Calculations on zinc-blende gallium(III) arsenide with DFT-PBEsol yield a Hill-averaged Poisson ratio of 0.243, an empirical Vickers hardness estimate of 6.529 GPa, a polycrystalline longitudinal sound velocity of 4.902 km/s, a polycrystalline transverse sound velocity of 2.858 km/s and a Debye temperature (elastic) of 333.4 K. In the lab, it shows a Poisson's ratio of 0.29 (sphalerite), a Knoop hardness of 750 kgf/mm² (cubic, 298 K), a longitudinal speed of sound of 5.2 km/s (cubic), a transverse speed of sound of 3.35 km/s (single crystal, 300 K, piezoelectrically active shear mode) and a Debye temperature of 344 K (cubic).

Calculations on cubic Ag7Cu (Fm-3m, #225) with DFT-r2SCAN yield a Hill-averaged Poisson ratio of 0.342, a polycrystalline longitudinal sound velocity of 3.966 km/s, a polycrystalline transverse sound velocity of 1.943 km/s and a Debye temperature (elastic) of 254.5 K.

Calculations on KHgCl3 (Pm-3m) with DFT-PBEsol yield a Hill-averaged Poisson ratio of 0.372, a polycrystalline longitudinal sound velocity of 3.421 km/s, a polycrystalline transverse sound velocity of 1.543 km/s and a Debye temperature (elastic) of 169.6 K.

With DFT-PBEsol, we obtain for cubic ZrFe2Zn20 (Fd-3m, #227) a Hill-averaged Poisson ratio of 0.256, a polycrystalline longitudinal sound velocity of 5.141 km/s, a polycrystalline transverse sound velocity of 2.943 km/s and a Debye temperature (elastic) of 405.3 K.

Calculations on Sc6Al2NO (Fm-3m) with DFT-PBEsol yield a Hill-averaged Poisson ratio of 0.198, a polycrystalline longitudinal sound velocity of 7.986 km/s, a polycrystalline transverse sound velocity of 4.903 km/s and a Debye temperature (elastic) of 632.8 K.

With DFT-HSE06, we obtain for cubic BaCa3O4 (Pm-3m, #221) a Hill-averaged Poisson ratio of 0.250, a polycrystalline longitudinal sound velocity of 6.590 km/s, a polycrystalline transverse sound velocity of 3.806 km/s and a Debye temperature (elastic) of 498.3 K.